compound & space group & method & magnetic moment per formula unit [μB] \\
\hline
Mg2ZrIr3 & Cmmm & DFT (r2SCAN) & 0.00 \\